Computed values

According to GAM, rubidium thallium scandium telluride (RbTlSc₂Te₄) [P-6m2] has a ΔHf of -0.7 eV per atom.

According to r2SCAN, intermetallic Y₂AgAl₃ [R-3m] has a ΔHf of -0.5 eV per atom.

According to r2SCAN+rVV10, C₂₈H₁₈Br₄CoF₂N₂O₂ [C2] has a ΔHf of -0.1 eV per atom.

According to BLYP, C15 TaV2 [Fd-3m] (remark: doubtful: it includes the strain energy of another functional's geometry) has a ΔHf of -0.1 eV per atom.

At the r2SCAN+rVV10 level, Pb3TaF11 [Cmcm] shows a ΔHf of -3.0 eV per atom.

At the PET-OMat-S (machine-learned potential) level, intermetallic AuCuZnAl [P4mm] shows a ΔHf of -0.2 eV per atom.

At the r2SCAN level, intermetallic Ni₃Co₂ [C2/c] shows a ΔHf of 0.0 eV per atom.

According to PET-OMat-S (machine-learned potential), IrNi7 [Fm-3m] has a ΔHf of 0.0 eV per atom.

At the r2SCAN level, ordered CoSn₀.₅Ge₀.₅ [P2₁/c] shows a ΔHf of 0.0 eV per atom.

According to TM, CaSb₂ZrO₆ [R3] has a ΔHf of -2.3 eV per atom.

At the r2SCAN+rVV10 level, Cu₃SF [R32] shows a ΔHf of -0.6 eV per atom.

According to r2SCAN, magnesium nickel silicide (MgNi₆Si₄) [P-6m2] has a ΔHf of -0.5 eV per atom.